First-principles data

PBEsol+DMFT run on RhNi3(111) slab (No. 221), 4.1 Å film finished: linear specific heat coefficient γ = 74.80 mJ/(mol K²)